## Ti3TaN4 (Pm-3m)
r2SCAN results
50 K vibrational entropy: 6.4 J/(mol K)
100 K vibrational entropy: 33.6 J/(mol K)
200 K vibrational entropy: 95.2 J/(mol K)
298 K vibrational entropy: 148.8 J/(mol K)
600 K vibrational entropy: 268.0 J/(mol K)
1000 K vibrational entropy: 365.6 J/(mol K)

## BaPbGeO4 (P2_12_12_1)
r2SCAN results
50 K vibrational entropy: 27.3 J/(mol K)
100 K vibrational entropy: 70.0 J/(mol K)
200 K vibrational entropy: 140.7 J/(mol K)
298 K vibrational entropy: 193.9 J/(mol K)
600 K vibrational entropy: 301.7 J/(mol K)
1000 K vibrational entropy: 387.1 J/(mol K)

## Cu4SiP8 (I4_1/a)
r2SCAN results
50 K vibrational entropy: 27 J/(mol K)
100 K vibrational entropy: 95 J/(mol K)
200 K vibrational entropy: 226 J/(mol K)
298 K vibrational entropy: 329 J/(mol K)
600 K vibrational entropy: 536 J/(mol K)
1000 K vibrational entropy: 697 J/(mol K)

## K4Be3O5 (C2/c)
r2SCAN results
50 K vibrational entropy: 26 J/(mol K)
100 K vibrational entropy: 84 J/(mol K)
200 K vibrational entropy: 187 J/(mol K)
298 K vibrational entropy: 266 J/(mol K)
600 K vibrational entropy: 439 J/(mol K)
1000 K vibrational entropy: 582 J/(mol K)

## Cs2RbAs2Cl9 (P-3m1)
r²SCAN+rVV10 results
50 K vibrational entropy: 115 J/(mol K)
100 K vibrational entropy: 265 J/(mol K)
200 K vibrational entropy: 470 J/(mol K)
298 K vibrational entropy: 602 J/(mol K)
600 K vibrational entropy: 840 J/(mol K)
1000 K vibrational entropy: 1018 J/(mol K)

## La2O (P4/mmm)
r2SCAN results
50 K vibrational entropy: 19.8 J/(mol K)
100 K vibrational entropy: 48.9 J/(mol K)
200 K vibrational entropy: 90.6 J/(mol K)
298 K vibrational entropy: 118.2 J/(mol K)
600 K vibrational entropy: 168.9 J/(mol K)
1000 K vibrational entropy: 206.7 J/(mol K)

## AgSb2TeSe3 (R-3m)
r²SCAN+rVV10 results
50 K vibrational entropy: 72.1 J/(mol K)
100 K vibrational entropy: 156.1 J/(mol K)
200 K vibrational entropy: 263.9 J/(mol K)
298 K vibrational entropy: 331.1 J/(mol K)
600 K vibrational entropy: 451.5 J/(mol K)
1000 K vibrational entropy: 540.4 J/(mol K)

## TiAuIn (F-43m)
r2SCAN results
50 K vibrational entropy: 12.6 J/(mol K)
100 K vibrational entropy: 38.4 J/(mol K)
200 K vibrational entropy: 80.1 J/(mol K)
298 K vibrational entropy: 107.7 J/(mol K)
600 K vibrational entropy: 158.7 J/(mol K)
1000 K vibrational entropy: 196.5 J/(mol K)

## Ba2La2NiTe2O12 (R-3)
r²SCAN+U results
50 K vibrational entropy: 36 J/(mol K)
100 K vibrational entropy: 124 J/(mol K)
200 K vibrational entropy: 291 J/(mol K)
298 K vibrational entropy: 428 J/(mol K)
600 K vibrational entropy: 718 J/(mol K)
1000 K vibrational entropy: 950 J/(mol K)

## ordered AgTe0.5S0.5 (Cmc2_1)
r²SCAN+rVV10 results
50 K vibrational entropy: 20.0 J/(mol K)
100 K vibrational entropy: 42.0 J/(mol K)
200 K vibrational entropy: 71.4 J/(mol K)
298 K vibrational entropy: 90.2 J/(mol K)
600 K vibrational entropy: 124.4 J/(mol K)
1000 K vibrational entropy: 149.6 J/(mol K)

## ZnMo2O4 (Fd-3m)
r²SCAN+U results
50 K vibrational entropy: 7.7 J/(mol K)
100 K vibrational entropy: 30.8 J/(mol K)
200 K vibrational entropy: 84.7 J/(mol K)
298 K vibrational entropy: 133.0 J/(mol K)
600 K vibrational entropy: 238.7 J/(mol K)
1000 K vibrational entropy: 323.4 J/(mol K)

## BiB3O6 (Pca2_1)
r2SCAN results
50 K vibrational entropy: 9 J/(mol K)
100 K vibrational entropy: 29 J/(mol K)
200 K vibrational entropy: 73 J/(mol K)
298 K vibrational entropy: 118 J/(mol K)
600 K vibrational entropy: 238 J/(mol K)
1000 K vibrational entropy: 349 J/(mol K)

## BaGa2As2O7 (R32)
r2SCAN results
50 K vibrational entropy: 43 J/(mol K)
100 K vibrational entropy: 108 J/(mol K)
200 K vibrational entropy: 216 J/(mol K)
298 K vibrational entropy: 300 J/(mol K)
600 K vibrational entropy: 479 J/(mol K)
1000 K vibrational entropy: 624 J/(mol K)

## Ba2NbVO6 (I4/mmm)
r²SCAN+U results
50 K vibrational entropy: 14 J/(mol K)
100 K vibrational entropy: 55 J/(mol K)
200 K vibrational entropy: 143 J/(mol K)
298 K vibrational entropy: 217 J/(mol K)
600 K vibrational entropy: 371 J/(mol K)
1000 K vibrational entropy: 494 J/(mol K)

## Cd2TeSe (R3m)
r²SCAN+rVV10 results
50 K vibrational entropy: 40.4 J/(mol K)
100 K vibrational entropy: 85.2 J/(mol K)
200 K vibrational entropy: 145.6 J/(mol K)
298 K vibrational entropy: 184.0 J/(mol K)
600 K vibrational entropy: 252.4 J/(mol K)
1000 K vibrational entropy: 303.2 J/(mol K)

## MgTa2O6 (P321)
r2SCAN results
50 K vibrational entropy: 8.1 J/(mol K)
100 K vibrational entropy: 32.4 J/(mol K)
200 K vibrational entropy: 94.5 J/(mol K)
298 K vibrational entropy: 153.0 J/(mol K)
600 K vibrational entropy: 284.4 J/(mol K)
1000 K vibrational entropy: 393.3 J/(mol K)

## Ba3Te2O9 (P63/mmc)
r2SCAN results
50 K vibrational entropy: 38 J/(mol K)
100 K vibrational entropy: 111 J/(mol K)
200 K vibrational entropy: 239 J/(mol K)
298 K vibrational entropy: 340 J/(mol K)
600 K vibrational entropy: 553 J/(mol K)
1000 K vibrational entropy: 724 J/(mol K)

## CaCu5-type YCu5
r2SCAN results
50 K vibrational entropy: 19.2 J/(mol K)
100 K vibrational entropy: 69.6 J/(mol K)
200 K vibrational entropy: 152.4 J/(mol K)
298 K vibrational entropy: 207.6 J/(mol K)
600 K vibrational entropy: 309.0 J/(mol K)
1000 K vibrational entropy: 385.2 J/(mol K)

## CaGa2O4 (Fd-3m)
r2SCAN results
50 K vibrational entropy: 6.3 J/(mol K)
100 K vibrational entropy: 28.0 J/(mol K)
200 K vibrational entropy: 83.3 J/(mol K)
298 K vibrational entropy: 131.6 J/(mol K)
600 K vibrational entropy: 238.0 J/(mol K)
1000 K vibrational entropy: 323.4 J/(mol K)

## Ba2CaB6O12 (R-3)
r2SCAN results
50 K vibrational entropy: 34 J/(mol K)
100 K vibrational entropy: 109 J/(mol K)
200 K vibrational entropy: 246 J/(mol K)
298 K vibrational entropy: 359 J/(mol K)
600 K vibrational entropy: 620 J/(mol K)
1000 K vibrational entropy: 853 J/(mol K)

## CaHfV2O8 (I-4m2)
r2SCAN results
50 K vibrational entropy: 12 J/(mol K)
100 K vibrational entropy: 53 J/(mol K)
200 K vibrational entropy: 146 J/(mol K)
298 K vibrational entropy: 226 J/(mol K)
600 K vibrational entropy: 398 J/(mol K)
1000 K vibrational entropy: 542 J/(mol K)

## RhSn2 (Cmce)
r2SCAN results
50 K vibrational entropy: 13.5 J/(mol K)
100 K vibrational entropy: 43.5 J/(mol K)
200 K vibrational entropy: 87.6 J/(mol K)
298 K vibrational entropy: 115.8 J/(mol K)
600 K vibrational entropy: 167.4 J/(mol K)
1000 K vibrational entropy: 205.2 J/(mol K)

## L21 Pd2MnSn
r2SCAN results
50 K vibrational entropy: 25.2 J/(mol K)
100 K vibrational entropy: 67.2 J/(mol K)
200 K vibrational entropy: 126.8 J/(mol K)
298 K vibrational entropy: 164.8 J/(mol K)
600 K vibrational entropy: 233.2 J/(mol K)
1000 K vibrational entropy: 284.0 J/(mol K)

## ordered Zr0.5Ti0.5S2 (C2/m)
r²SCAN+rVV10 results
50 K vibrational entropy: 7.8 J/(mol K)
100 K vibrational entropy: 24.3 J/(mol K)
200 K vibrational entropy: 57.6 J/(mol K)
298 K vibrational entropy: 83.1 J/(mol K)
600 K vibrational entropy: 132.3 J/(mol K)
1000 K vibrational entropy: 169.8 J/(mol K)